DFT results

We ran r²SCAN on Mn4Co4BiSb3 [P-43m] (remark: doubtful) and found that its unit-cell volume is 204.5 Å³, its number of formula units Z is 1 and its volume per atom is 17.04 Å³.
When NbCu [Cmcm] is calculated with r2SCAN+rVV10, the unit-cell volume is 117.4 Å³ and the number of atoms in the cell is 8.
We ran r2SCAN+U on K3CoO4 [I-42m] and found that its unit-cell volume (16 atoms) is 288.2 Å³.
We ran HSE06 on HfTiGe2 [P2/m] and found that its unit-cell volume (4 atoms) is 69.44 Å³ and its volume per atom is 17.36 Å³.